First-principles data

## Cd4TlBiAs4 (P2/m)
r²SCAN results
net magnetic moment μ: 0.00 Bohr magnetons per atom

## LiNi2Al (Fm-3m)
r²SCAN results
net magnetic moment μ: 0.08 Bohr magnetons per atom